Simulation summary

formula	space group	system	experiment	functional	remark	result
RuO2	P42/mnm	-	-	r2SCAN	-	density of states within about 0.2 eV of the Fermi level 0.479 states/eV per atom
TaWCN	P4/mmm	-	-	LDA	-	density of states within about 0.2 eV of the Fermi level 0.513 states/eV per atom; mean Fermi velocity 6.462 10⁵ m/s
SnZr2CGe2	P3m1	-	-	vdW-DF-C09	-	density of states within about 0.2 eV of the Fermi level 0.566 states/eV per atom
MoReS$_4$	P$\bar{6}$m2, No. 187	-	-	LAK	-	density of states within about 0.2 eV of the Fermi level 0.334 states/eV per atom; spin polarisation near the Fermi level 96.99 %; largest spin moment on one atom 1.023 μB
GePdRu	P4/nmm, No. 129	-	-	PBEsol	-	density of states within about 0.2 eV of the Fermi level 1.321 states/eV per atom; largest spin moment on one atom 0.000 μB
IrMn$_3$	P6$_3$/mmc, No. 194	-	-	PBEsol	-	density of states within about 0.2 eV of the Fermi level 1.065 states/eV per atom
epsilon-H$_2$Zr	-	at 10 GPa	-	PBEsol	-	density of states within about 0.2 eV of the Fermi level 0.165 states/eV per atom; mean Fermi velocity 5.042 10⁵ m/s; elastic constant C11 306.0 GPa; elastic constant C12 125.9 GPa; elastic constant C13 146.9 GPa; elastic constant C33 190.2 GPa
HfTiCN	P4/mmm	-	-	r2SCAN	-	density of states within about 0.2 eV of the Fermi level 0.277 states/eV per atom; mean Fermi velocity 7.086 10⁵ m/s; shear modulus (Hill average) 203.0 GPa; Young's modulus (Hill average) 486.7 GPa; elastic constant C11 555.1 GPa; elastic constant C12 163.4 GPa
AlMoTaW	F$\bar{4}$3m, No. 216	-	-	PBE	-	density of states within about 0.2 eV of the Fermi level 1.043 states/eV per atom; mean Fermi velocity 3.632 10⁵ m/s
BY$_2$	R$\bar{3}$m, No. 166	on the lattice of Y2C	-	PBE	-	density of states within about 0.2 eV of the Fermi level 1.708 states/eV per atom; mean Fermi velocity 1.944 10⁵ m/s
Pt$_2$Sc	Fd$\bar{3}$m, No. 227	on the lattice of ScNi2	-	LDA	-	density of states within about 0.2 eV of the Fermi level 0.740 states/eV per atom
CN$_2$Nb$_3$	I4/mmm, No. 139	-	-	rev-vdW-DF2	-	density of states within about 0.2 eV of the Fermi level 0.458 states/eV per atom
Al$_2$CuTi	P4/mmm, No. 123	-	-	r2SCAN	-	density of states within about 0.2 eV of the Fermi level 0.434 states/eV per atom; mean Fermi velocity 4.869 10⁵ m/s; shear modulus (Hill average) 84.08 GPa; Young's modulus (Hill average) 206.7 GPa; elastic constant C11 217.7 GPa; elastic constant C12 80.94 GPa
C$_3$NbTa$_2$	P$\bar{3}$m1, No. 164	on the lattice of HfTa2C3	-	LDA	-	density of states within about 0.2 eV of the Fermi level 0.334 states/eV per atom
Tc	Fm$\bar{3}$m, No. 225	-	-	LDA (VWN)	-	density of states within about 0.2 eV of the Fermi level 1.089 states/eV per atom; mean Fermi velocity 6.949 10⁵ m/s; Drude plasma energy (mean over directions) 10.69 eV; resistivity times mean free path, ρλ (mean over directions) 3.413 10⁻¹⁶ Ω m²
NZr	P6$_3$/mmc, No. 194	(10$\bar{1}$0) surface plane, 13.8 Å film	-	PBE	-	density of states within about 0.2 eV of the Fermi level 0.377 states/eV per atom
CNb	P6$_3$/mmc, No. 194	-	-	WC	-	density of states within about 0.2 eV of the Fermi level 0.479 states/eV per atom
AgCu$_2$In	P$\bar{6}$m2, No. 187	-	-	r2SCAN+D3(BJ)-ATM	-	density of states within about 0.2 eV of the Fermi level 0.326 states/eV per atom
Hf$_2$N$_3$V	P$\bar{3}$m1, No. 164	on the lattice of Hf2ZrN3	-	PBE	-	density of states within about 0.2 eV of the Fermi level 0.535 states/eV per atom
Pt	-	+3% uniaxial strain along [110]	unstrained Pt (Fm-3m): plasma energy 6.6 eV (300 K, infrared Drude fit)	PBEsol	-	density of states within about 0.2 eV of the Fermi level 1.716 states/eV per atom; mean Fermi velocity 4.407 10⁵ m/s; Drude plasma energy (mean over directions) 8.905 eV; resistivity times mean free path, ρλ (mean over directions) 3.578 10⁻¹⁶ Ω m²; energy relative to the unstrained cell 5.329 meV/atom; uniaxial stress, positive in tension 3.234 GPa
NbW$_7$	Im$\bar{3}$m, No. 229	-	-	PBEsol	-	density of states within about 0.2 eV of the Fermi level 0.432 states/eV per atom
PtRuTa$_2$	I4/mmm, No. 139	-	-	BLYP	-	density of states within about 0.2 eV of the Fermi level 0.736 states/eV per atom; mean Fermi velocity 5.375 10⁵ m/s
Al$_4$Sr	I4/mmm, No. 139	-	-	PBEsol	doubtful	density of states within about 0.2 eV of the Fermi level 0.240 states/eV per atom
C$_2$HfTa	R$\bar{3}$m, No. 166	on the lattice of TaNbC2	-	LAK	-	density of states within about 0.2 eV of the Fermi level 0.234 states/eV per atom; mean Fermi velocity 8.696 10⁵ m/s
Hf3TiN4	P4/mmm	on the lattice of Hf3ZrN4	-	r2SCAN	-	density of states within about 0.2 eV of the Fermi level 0.363 states/eV per atom
W2CoNi	Fm-3m	at 6 GPa	-	PBEsol	doubtful	density of states within about 0.2 eV of the Fermi level 1.514 states/eV per atom; mean Fermi velocity 2.936 10⁵ m/s
HfN$_3$Zr$_2$	I4/mmm, No. 139	-	-	PBEsol	-	density of states within about 0.2 eV of the Fermi level 0.307 states/eV per atom; shear modulus (Hill average) 164.1 GPa; Young's modulus (Hill average) 410.4 GPa; elastic constant C11 484.4 GPa; elastic constant C12 227.1 GPa; elastic constant C13 110.9 GPa
Nb3In	Pm-3n	-	-	PBEsol	-	density of states within about 0.2 eV of the Fermi level 1.506 states/eV per atom
Mo	-	-	-	r2SCAN	-	density of states within about 0.2 eV of the Fermi level 0.570 states/eV per atom; mean Fermi velocity 8.322 10⁵ m/s
Mo$_2$N	P4$_2$/mnm, No. 136	on the lattice of Ti2N	-	PBEsol	-	density of states within about 0.2 eV of the Fermi level 0.710 states/eV per atom; Drude plasma energy (mean over directions) 4.372 eV; Drude plasma energy (in the basal plane) 3.874 eV; Drude plasma energy (along c) 5.227 eV; resistivity times mean free path, ρλ (mean over directions) 9.447 10⁻¹⁶ Ω m²; resistivity times mean free path, ρλ (in the basal plane) 12.70 10⁻¹⁶ Ω m²
B$_2$Ti	P6/mmm, No. 191	on the lattice of VB2	-	LDA	-	density of states within about 0.2 eV of the Fermi level 0.093 states/eV per atom
Al$_2$TaTi	Pmmm, No. 47	-	-	PBE	-	density of states within about 0.2 eV of the Fermi level 0.640 states/eV per atom; mean Fermi velocity 4.161 10⁵ m/s; Drude plasma energy (mean over directions) 5.125 eV; resistivity times mean free path, ρλ (mean over directions) 10.02 10⁻¹⁶ Ω m²